DFT results

At the r2SCAN with HSE06 band edges level, a F substitutional on O in Al2BaGe2O8 feldspar (Wyckoff position 8f (0.05, 0.12, 0.99)) shows a transition level (+1/-1) above E_v of 4.02 eV and a transition level (+1/-1) below E_c of 1.90 eV.
At the HSE06 hybrid DFT level, a Sb substitutional on B in h-BN (No. 194) shows a double donor level (+2/+1) above E_v of 0.36 eV, a double donor level (+2/+1) below E_c of 5.15 eV, a donor level (+1/0) above E_v of 0.68 eV, a donor ionization energy (+1/0) of 4.84 eV, a transition level (0/-2) above E_v of 4.86 eV and a transition level (0/-2) below E_c of 0.66 eV.
According to HSE06 hybrid DFT, the Ba vacancy in NbGaBa2O6 (No. 225) has a transition level (0/-2) above E_v of 0.76 eV and a transition level (0/-2) below E_c of 4.05 eV.
At the HSE06 hybrid DFT level, a C substitutional on O in non-crystalline Sc0.4O0.6 (site-averaged) (remark: this method failed its lab check; a learned potential made the glass) shows a transition level (+1/-2) above E_v of 3.37 eV and a transition level (+1/-2) below E_c of 2.12 eV.
At the r2SCAN with HSE06 band edges level, interstitial Al in PKU-5 (Al4B6O15) (remark: further charges may be stable) shows a transition level (+3/+1) above E_v of 3.37 eV, a transition level (+3/+1) below E_c of 4.39 eV, a transition level (+1/-1) above E_v of 4.94 eV, a transition level (+1/-1) below E_c of 2.83 eV, a double acceptor level (-1/-2) above E_v of 6.93 eV and a double acceptor level (-1/-2) below E_c of 0.83 eV.
According to HSE06 hybrid DFT, a La substitutional on Zr adjacent to a Mg substitutional on Hf in ZrHfO4 (No. 7) (ordered alloy phase) (remark: the host may rearrange around La_Zr–Mg_Hf(-1)) has a transition level (-1/-3) above E_v of 1.66 eV and a transition level (-1/-3) below E_c of 3.93 eV.
According to r2SCAN with HSE06 band edges, an Y interstitial in M'-TaYO4 (No. 13) has a triple donor level (+3/+2) above E_v of 3.61 eV and a triple donor level (+3/+2) below E_c of 2.06 eV.
At the DD-RSH-CAM level, a Mg substitutional on Sc in InScS3 (No. 36) shows a transition level (+1/-1) above E_v of 0.55 eV and a transition level (+1/-1) below E_c of 2.66 eV.